DFT results

| crystal | space group | theory | result |
|---|---|---|---|
| BaO3Pd | C2/m | r2SCAN | unit cell volume 298.7 Å³; number of formula units Z 4; volume per atom 14.94 Å³ |
| KNaPH | P3m1 | HSE06 | cell volume V (4 atoms) 92.91 Å³ |
| rock-salt tin monotelluride | - | LDA | unit cell volume (Z = 4) 244.0 Å³ |
| Al3As3GaP | R3m | GFN1-xTB (tight binding) | unit cell volume (hexagonal axes, 24 atoms) 529.1 Å³ |
| BeTe | F-43m | r2SCAN | unit cell volume 181.5 Å³; number of formula units Z 4 |
| Bi4Ti | P4/mcc | r2SCAN+rVV10 | unit cell volume 293.7 Å³; number of atoms in the cell 10 |
| CaGe2Si2Zr | Imm2 | PET-OMAD-S (machine-learned potential) | unit cell volume (Z = 2) 234.1 Å³; volume per atom 19.51 Å³ |
| CsF6Fe | R-3m | B1WC | cell volume V (hexagonal axes) 421.1 Å³; number of formula units Z 3 |